Task: estimate the PBE result for D022 Ni₃Ta.
Answer: conventional cell volume (8 atoms) 99.17 Å³

Task: estimate the r2SCAN result for Bi₂UO₆ (P3̄m1, no. 164).
Answer: conventional cell volume 125.0 Å³, number of atoms in the cell 9 and volume per atom 13.89 Å³

Task: estimate the PBEsol result for PtNi₂Ru₅ (Cm, no. 8).
Answer: conventional cell volume 206.2 Å³, number of formula units Z 2 and volume per atom 12.89 Å³

Task: estimate the PBE result for Ga₄Al₃ScS₁₂ (R3, no. 146).
Answer: conventional cell volume (hexagonal axes) 1118 Å³ and number of atoms in the cell 60